First-principles data

Zn2CdHgS3Se (space group Amm2, no. 38)
functional: GGA-PBEsol
conventional cell volume: 363.6 Å³
number of formula units Z: 2

V4CrW (space group P2/m)
functional: r²SCAN
conventional cell volume: 80.05 Å³
number of atoms in the cell: 6
volume per atom: 13.34 Å³

Mg6AlB3S12 (space group Pm, no. 6)
functional: GGA-PBE
conventional cell volume: 421.9 Å³
number of formula units Z: 1

TbTlSe2 (space group R-3m)
functional: GGA-PBEsol
conventional cell volume (hexagonal axes, Z = 3): 335.5 Å³